formula, space group, case, theory, result
Pd3Sn on InGaAs2(001), -, -, DFT (r2SCAN), interface energy 0.55 J m⁻²
VWCN, "P3m1, #156", -0.8% uniaxial strain along [1-100], DFT (r2SCAN), a-axis length 2.930 Å; cell parameter along the c axis 10.34 Å; calculated density 11.22 g/cc; average nearest-neighbor distance 2.084 Å; smallest first-neighbour distance of vanadium 2.011 Å; first-shell V bond distance (max.) 2.174 Å